MgYPd (P-62m) by SCAN (remark: doubtful: it includes the strain energy of another functional's geometry) => formation energy per atom -0.8 eV per atom
CdSeF6 (R-3) by r2SCAN => energy separation ΔE to the next valence band 2.08 eV
SrCr5Se8 (Cm) by r2SCAN => elastic constant C46 2.8 GPa
CaAg5Al7 (Imm2) by r2SCAN => mean Ca Bader volume 14.3 Å^3, mean Ag Bader volume 22.6 Å^3, mean Al Bader volume 14.7 Å^3
silicon disulfide (C2) by r2SCAN => r2SCAN band gap before spin-orbit correction 3.06 eV
orthorhombic tin selenide (Pnma) by r2SCAN + SOC (remark: The undoped crystal's own electrons and holes change the coefficient by 10 μV/K or more up to 10¹⁸ per cm³ at 900 K, and the second set's often at heavier doping and lower temperature too. Those values hang on the gap, and on giving electrons and holes the same relaxation time. r2SCAN usually makes a gap too narrow. HSE06 gives these bands a gap of 1.01 eV) => Sa (undoped, 600 K) -573 uV/K, Sa (undoped, 900 K) -539 uV/K, intrinsic b-axis thermopower at 600 K -94 uV/K, intrinsic b-axis thermopower at 900 K -5 uV/K, intrinsic Scc(600 K) -188 uV/K, intrinsic Scc(900 K) -188 uV/K
MoRu3Ga2 (P4/mmm) by r2SCAN => volume-normalized absorption cross section of a small nanosphere in water (400–700 nm) 9.3 μm²/μm³, volume-normalized absorption cross section of a small nanosphere in water (700–1350 nm) 5.2 μm²/μm³
Ra2LaOsO6 (Fm-3m) by r2SCAN (remark: not the ground state) => magnetic moment 0.3 μB per atom